First-principles data

Compound & Symmetry & Case & Method & Remark & Result \\
\hline
Cs2TiTeO6 & Fm-3m & - & DFT-LDA & - & hole effective mass m$_h$* harmonically averaged over directions 1.314 mₑ \\
C$_7$H$_5$As & Pc & - & HISS+SOC & doubtful & hole effective mass m$_h$* harmonically averaged over directions 1.473 mₑ \\
NaLi$_2$AcBi$_2$ & P$\bar{3}$m1 & - & r²SCAN & - & hole effective mass m$_h$* harmonically averaged over directions 0.209 mₑ \\
PbGe$_7$SeTe$_7$ & Cm & -4.5% uniaxial strain along [100] & r²SCAN & - & hole effective mass m$_h$* harmonically averaged over directions 0.305 mₑ; strain energy per atom 1.341 meV atom⁻¹; applied uniaxial stress (σ > 0 for tension) 0.557 GPa \\
HfSnPt2Se8 & P2/m & - & DFT-LDA & doubtful: the gap is so narrow that the bands may be inverted & hole effective mass m$_h$* harmonically averaged over directions 0.425 mₑ \\
ScGaN$_2$ & P3m1 & at 3 GPa & r²SCAN & - & hole effective mass m$_h$* harmonically averaged over directions 2.376 mₑ \\
GaBP$_2$ & Cm & - & r²SCAN+D3(BJ) & - & hole effective mass m$_h$* harmonically averaged over directions 0.321 mₑ; highest Γ-point phonon frequency of the simulation cell 746.8 cm⁻¹; GaP–BP mixing energy (P63mc endmembers as reference) 135.4 meV atom⁻¹ \\
CaBiBS$_4$ & C2/m & - & rev-vdW-DF2 & - & hole effective mass m$_h$* harmonically averaged over directions 0.611 mₑ \\
Ba3La4O9 & R32 & - & TASK & - & hole effective mass m$_h$* harmonically averaged over directions 2.693 mₑ \\
CH$_4$N$_2$Te & Pnma & - & HSE06+D3 & doubtful & hole effective mass m$_h$* harmonically averaged over directions 2.461 mₑ \\
Mg$_4$ZnS$_2$Te$_3$ & Imm2 & - & BEEF-vdW & - & hole effective mass m$_h$* harmonically averaged over directions 0.583 mₑ \\
ScBiSe$_3$ & P2$_1$/m & - & GGA-PBEsol & - & hole effective mass m$_h$* harmonically averaged over directions 0.463 mₑ; arithmetic mean of the Voigt and Reuss shear moduli 14.44 GPa; Hill-averaged Young's modulus 37.13 GPa; Poisson's ratio (Hill) 0.286; longitudinal acoustic velocity (polycrystalline average) 2.830 km/s \\